Computed values

We ran r²SCAN on Ti₃B₂N₂ in #166 and found that its unit cell volume (hexagonal axes) is 190.5 Å³ and its number of atoms in the cell is 21.
We ran GGA-PBEsol on SbGaO₃ in #160 and found that its unit cell volume (hexagonal axes, 15 atoms) is 187.4 Å³.
We ran rigid-ion Morse (force field) on SnSi₃O₈ in #12 and found that its unit cell volume is 220.1 Å³ and its number of atoms in the cell is 24.
When Sc₄Si₃ in #220 is calculated with r²SCAN, the unit cell volume is 549.1 Å³, the number of formula units Z is 4 and the volume per atom is 19.61 Å³.
We ran r²SCAN on Mn₂FeNi in #123 and found that its unit cell volume (4 atoms) is 48.20 Å³ and its volume per atom is 12.05 Å³.
We ran GAM on ZrTiHf₂O₈ in #21 and found that its unit cell volume is 328.3 Å³ and its number of formula units Z is 2.
We ran GGA-PBEsol on ZnSb in #191 and found that its unit cell volume is 45.66 Å³ and its number of formula units Z is 1.
When FeIr₅ in #12 is calculated with r²SCAN, the unit cell volume (12 atoms) is 167.0 Å³.
When Ti₂VMoTe₅ in #107 is calculated with r2SCAN+rVV10, the unit cell volume is 420.1 Å³ and the number of atoms in the cell is 18.
We ran r2SCAN+U on CoF3 in C222 and found that its unit cell volume is 440.6 Å³ and its number of formula units Z is 8.
When Cu₂Mg₂ZnO₅ in #12 is calculated with r²SCAN, the unit cell volume (Z = 2) is 194.4 Å³.
When YGa₃N₄ in #36 is calculated with r²SCAN, the unit cell volume is 397.4 Å³, the number of atoms in the cell is 32 and the volume per atom is 12.42 Å³.
We ran HSE on Cs₂MgSnCl₆ in #225 and found that its unit cell volume is 1219 Å³ and its number of formula units Z is 4.
When TiTaNbCo₉ in #99 is calculated with PW91, the unit cell volume is 140.9 Å³ and the number of formula units Z is 1.
We ran r²SCAN on B1 RbBr and found that its unit cell volume (8 atoms) is 332.2 Å³.
When tetragonal HfO₂ is calculated with PBE0, the unit cell volume is 66.36 Å³ and the number of atoms in the cell is 6.
We ran GGA-PBE on LiAg₂Ge in #225 and found that its unit cell volume is 265.9 Å³ and its number of atoms in the cell is 16.
We ran PET-MAD-S 1.6 (machine-learned potential) on RbSnGaF₆ in #1 (remark: doubtful) and found that its unit cell volume (Z = 1) is 144.9 Å³ and its volume per atom is 16.10 Å³.
We ran r²SCAN on ErMo3 in Fm-3m and found that its unit cell volume is 277.3 Å³, its number of formula units Z is 4 and its volume per atom is 17.33 Å³.
We ran r2SCAN+D3(BJ)-ATM on Cu₂CdSiS₃Se in #8 and found that its unit cell volume (16 atoms) is 313.8 Å³.
When Zn5Se3STe in Cm is calculated with LDA, the unit cell volume is 443.4 Å³, the number of formula units Z is 2 and the volume per atom is 22.17 Å³.
When NbMoB₃ in #63 is calculated with r²SCAN, the unit cell volume is 193.2 Å³ and the number of atoms in the cell is 20.
When KBF₄ in #88 is calculated with GGA-PBE, the unit cell volume (24 atoms) is 350.9 Å³.
When Ag₂Na₂OTe in #35 is calculated with SevenNet-0 (machine-learned potential) (remark: doubtful: it relaxed to a cell whose proportions differ from the given one's by over 8%), the unit cell volume is 340.0 Å³ and the number of atoms in the cell is 12.
We ran r2SCAN+rVV10 on Tl₂TeS₃ in #62 and found that its unit cell volume is 652.8 Å³ and its number of formula units Z is 4.
We ran r²SCAN on GaP₃O₉ in #14 and found that its unit cell volume is 755.6 Å³ and its number of formula units Z is 4.
We ran GGA-PBEsol on NiCu in P-6m2 and found that its unit cell volume (Z = 1) is 21.60 Å³ and its volume per atom is 10.80 Å³.
We ran PET-OMAD-S (machine-learned potential) on MgCdZnO₃ in #11 and found that its unit cell volume is 128.3 Å³ and its number of atoms in the cell is 12.
We ran SevenNet-0 (machine-learned potential) on Pt₃Ga₇ in #229 and found that its unit cell volume (Z = 4) is 709.8 Å³.
When Mg₄CdHgSn₂Se₈ in #6 is calculated with PET-MAD-S 1.6 (machine-learned potential), the unit cell volume (16 atoms) is 451.1 Å³.
We ran PET-OMAD-S (machine-learned potential) on Pd₃C in #182 and found that its unit cell volume (8 atoms) is 101.8 Å³ and its volume per atom is 12.72 Å³.
We ran r2SCAN+D3(BJ) on ScOF in #59 and found that its unit cell volume (Z = 2) is 68.79 Å³ and its volume per atom is 11.46 Å³.